DFT results

Compound, Symmetry, System, Functional, Remark, Result
YBS3O12, C2/c, -, r2SCAN, -, n-type DOS effective mass 9.2 m0; CB effective density of states at room temperature 7.1e+20 per cm³; energy separation between the two lowest conduction bands 0.00 eV; hole effective mass 26 m0; DOS effective mass m*_DOS (holes) 17 m0; effective valence band density of states (300 K) 1.8e+21 per cm³
AlGaSb2, C222, "substitutional Se on the Sb site, on 1 of 16 sublattice sites", HSE06, doubtful: it includes the strain energy of another functional's geometry, substitution energy -0.4 eV